According to AMSET without the carriers' screening of phonons (r2SCAN's bands fitted to HSE06's, with spin-orbit coupling), CuNbW2Te6 (Cmc21) (temperature: 600, bands: hse06, carriers: holes, doping: 19) has a Seebeck coefficient with 10¹⁹ holes per cm³ at 600 K by AMSET of 386 μV/K, a peak power factor with holes at 600 K by AMSET of 59.0 μW/(cm K²), a peak power factor with holes at 600 K by AMSET along the best axis of 86.4 μW/(cm K²), a ratio of the best axis's peak power factor with holes at 600 K by AMSET to the worst axis's at that doping of 8.6 and a peak figure of merit with holes at 600 K for an assumed lattice of 1.30.